Simulation summary

Crystal & Space group & Method & Sb–O nearest-neighbor distance [Å] & Cr–O nearest-neighbor distance [Å] & Ca–O nearest-neighbor distance [Å] \\
\hline
Ca2CrSbO6 & P21/m & r²SCAN+U & 1.96 & 1.99 & 2.30 \\